Formula	Space group	Functional	Result
LaCa2SiN	#123	r2SCAN	solar absorptivity of the opaque material 64 %; luminous transmittance T_lum for a 10 nm thin film 41 %; bandwidth of hyperbolic dispersion 0.00 eV; mean imaginary dielectric constant ε₂ due to interband transitions at wavelengths of 800 to 2500 nm 8.8
MgK2Br6	#12	r2SCAN+rVV10	solar absorptivity of the opaque material 64 %; bandwidth of hyperbolic dispersion 3.33 eV; mean imaginary dielectric constant ε₂ due to interband transitions at wavelengths of 800 to 2500 nm 0.16
BiYbLi	#62	r2SCAN+rVV10	solar absorptivity of the opaque material 64 %; luminous transmittance T_lum for a 10 nm thin film 39 %; bandwidth of hyperbolic dispersion 0.00 eV; mean imaginary dielectric constant ε₂ due to interband transitions at wavelengths of 800 to 2500 nm 7.7
MoP4	C2/c	r2SCAN	solar absorptivity of the opaque material 56 %; luminous transmittance T_lum for a 10 nm thin film 30 %; bandwidth of hyperbolic dispersion 0.00 eV; mean imaginary dielectric constant ε₂ due to interband transitions at wavelengths of 800 to 2500 nm 5.2